Ba$_{2}$Mg$_{2}$MnF$_{10}$ in C2/m by r2SCAN+U => unit cell volume (Z = 4) 825.6 Å³
CmCo$_{2}$ in Fd$\bar{3}$m by optPBE-vdW (remark: not the ground state) => unit cell volume (24 atoms) 368.0 Å³, volume per atom 15.33 Å³
KNbCl6 in F-43m by r2SCAN+rVV10 => unit cell volume (32 atoms) 931.2 Å³
In$_{2}$SiSe$_{4}$ in I222 by r2SCAN+rVV10 => unit cell volume 404.0 Å³, number of atoms in the cell 14
hcp Ga in P6$_{3}$/mmc by WC => unit cell volume 36.06 Å³, number of atoms in the cell 2, volume per atom 18.03 Å³
Si in Ia$\bar{3}$ by PET-OMat-S (machine-learned potential) => unit cell volume 294.7 Å³, number of atoms in the cell 16
Ni$_{2}$Rh$_{2}$Pt in I4/mmm by DFT-r2SCAN => unit cell volume (10 atoms) 129.5 Å³
Sc3SeS2 in Immm by DFT-PBEsol => unit cell volume 214.9 Å³, number of formula units Z 2
Pt$_{2}$B in Pnnm by DFT-PBEsol => unit cell volume 77.22 Å³, number of atoms in the cell 6
NbCu in P4/mmm by DFT-PBEsol => unit cell volume (Z = 1) 28.84 Å³, volume per atom 14.42 Å³
TaWMo$_{4}$ in Cmmm by DFT-HSE06 => unit cell volume 190.1 Å³, number of formula units Z 2, volume per atom 15.84 Å³
Cs2TlYF6 in Fm-3m by DFT-r2SCAN => unit cell volume 897.2 Å³, number of atoms in the cell 40
Cs$_{3}$Na$_{3}$As$_{2}$ in P3m1 by MACE-MPA-0 (machine-learned potential) => unit cell volume (8 atoms) 324.7 Å³
AlSiCN in P3m1 by PET-OMAD-S+D3(BJ) (machine-learned potential) => unit cell volume 40.98 Å³, number of formula units Z 1
Mn2SnO5 in Cmcm by PBE+U => unit cell volume (32 atoms) 413.1 Å³
Hf$_{3}$Ti$_{2}$In$_{3}$ in Immm by DFT-r2SCAN => unit cell volume 326.3 Å³, number of formula units Z 2, volume per atom 20.39 Å³